Calculated properties

When CsKNa$_{2}$Mg$_{4}$Bi$_{4}$ (#107) is calculated with DFT (PBEsol), the unit cell volume is 798.5 Å³ and the number of atoms in the cell is 24.
We ran r2SCAN+rVV10 on VWSe$_{3}$Te (#12) and found that its unit cell volume (Z = 4) is 540.5 Å³ and its volume per atom is 22.52 Å³.
We ran r2SCAN+rVV10 on Gd$_{2}$C$_{2}$BrCl (#8) and found that its unit cell volume is 254.8 Å³, its number of formula units Z is 2 and its volume per atom is 21.23 Å³.
We ran DFT (PBEsol) on ordered In$_{0.5}$Ga$_{0.5}$Te (#166) and found that its unit cell volume (hexagonal axes, 12 atoms) is 319.5 Å³.